| Formula | Space group | Theory | Remark | Result |
|---|---|---|---|---|
| KBaNbMoO6 | P-43m | r2SCAN meta-GGA | the magnetic order is undecided | net magnetic moment 0.25 μB per formula unit |
| HgWO4 | I41/amd | HSE06 hybrid DFT | - | total spin moment 0.00 μB per formula unit |